DFT results

Mg3 Sc1 Zn4 [I4/mmm] by DFT-r2SCAN -> unit cell volume 280.5 Å³, number of formula units Z 2, volume per atom 17.53 Å³
ZrIr2In [P4/mmm] by DFT-r2SCAN -> unit cell volume 68.56 Å³, number of atoms in the cell 4, volume per atom 17.14 Å³
Au1 La4 Ni3 [Pmm2] by DFT-r2SCAN -> unit cell volume 192.2 Å³, number of formula units Z 1, volume per atom 24.03 Å³
Co9 Ni1 Ta2 [P4/mmm] by SevenNet-0 (machine-learned potential) -> unit cell volume 140.2 Å³, number of atoms in the cell 12
Ag1 Ca8 Pd3 [P422] by DFT (LDA) -> unit cell volume 306.6 Å³, number of atoms in the cell 12
MnFePd2 [I4/mmm] by SevenNet-l3i5 (machine-learned potential) (remark: not the ground state) -> unit cell volume (8 atoms) 117.1 Å³
CdAu4As2 [R-3m] by DFT-PBEsol -> unit cell volume (hexagonal axes) 385.3 Å³, number of formula units Z 3
In4 Ni6 Rb1 [P-3m1] by r2SCAN+rVV10 -> unit cell volume 398.6 Å³, number of atoms in the cell 22
Au1 Ca2 P1 [R3m] by PET-OMAD-S (machine-learned potential) -> unit cell volume (hexagonal axes) 309.6 Å³, number of formula units Z 3
Ba2SbVO6 [Amm2] by PET-OMat-S (machine-learned potential) -> unit cell volume 499.2 Å³, number of atoms in the cell 20
Cd3 S1 Se1 Te2 Zn1 [Pmm2] by DFT-PBE -> unit cell volume 242.0 Å³, number of formula units Z 1, volume per atom 30.25 Å³
C1 Hf4 N3 [P-3m1] by DFT-r2SCAN -> unit cell volume 94.84 Å³, number of atoms in the cell 8
hcp zinc [P63/mmc] by LAK -> unit cell volume 30.33 Å³, number of atoms in the cell 2, volume per atom 15.16 Å³
Hf1 S4 Ti1 [P-4m2] by MACE-MPA-0 (machine-learned potential) -> unit cell volume 115.2 Å³, number of formula units Z 1, volume per atom 19.21 Å³
Al5 As2 N1 P2 [R3m] by DFT-PBE -> unit cell volume (hexagonal axes) 591.0 Å³, number of atoms in the cell 30, volume per atom 19.70 Å³
Bi4 Hg1 In4 Te1 [R3m] by MACE-MPA-0 (machine-learned potential) -> unit cell volume (hexagonal axes) 1168 Å³, number of formula units Z 3
L12 PdCu3 [Pm-3m] by DFT-r2SCAN -> unit cell volume 49.51 Å³, number of atoms in the cell 4
LaAg4Zn2 [I4/mmm] by DFT-r2SCAN -> unit cell volume 266.7 Å³, number of atoms in the cell 14, volume per atom 19.05 Å³
ZrTe (zirconium monotelluride) [P4/nmm] by DFT-PBEsol -> unit cell volume 95.35 Å³, number of formula units Z 2
F6 Mn1 Zn1 [R-3] by DFT-HSE06 -> unit cell volume (hexagonal axes, 24 atoms) 300.0 Å³
Au1 Cu1 P2 Sr2 [P-6m2] by PET-OMat-S (machine-learned potential) -> unit cell volume (Z = 1) 134.6 Å³
Fe1 Ni1 Sm1 Sn2 [I-4m2] by DFT-PBEsol -> unit cell volume 202.6 Å³, number of formula units Z 2
Ni (nickel) [Fm-3m] by DFT-PBE -> unit cell volume (4 atoms) 43.50 Å³
In5GaAs6 [Cm] by DFT-r2SCAN -> unit cell volume 660.0 Å³, number of atoms in the cell 24, volume per atom 27.50 Å³
SnSi2Ge3 [Cmc21] by DFT-PBEsol -> unit cell volume (Z = 4) 559.5 Å³, volume per atom 23.31 Å³
LiGdAg15In15Se16S16 [P2] by r2SCAN+rVV10 -> unit cell volume (Z = 1) 1652 Å³, volume per atom 25.82 Å³
Hf1 Pt2 Sc3 [Pmc21] by DFT-r2SCAN -> unit cell volume (Z = 2) 242.2 Å³
IrNi3Ge2Si2 [Pm] by DFT-PBE -> unit cell volume 109.6 Å³, number of formula units Z 1
Al2 S1 Se3 Sn2 [Fmm2] by DFT (LDA) -> unit cell volume (32 atoms) 772.2 Å³
Ag6 Au3 Cu1 [C2] by DFT-PBEsol -> unit cell volume (20 atoms) 324.9 Å³
La2 N1 [P-3m1] by SevenNet-l3i5 (machine-learned potential) (remark: doubtful: it relaxed to a cell whose proportions differ from the given one's by over 8%) -> unit cell volume (3 atoms) 76.70 Å³
NaI [Fm-3m] by DFT (LDA) -> unit cell volume (Z = 4) 246.0 Å³, volume per atom 30.75 Å³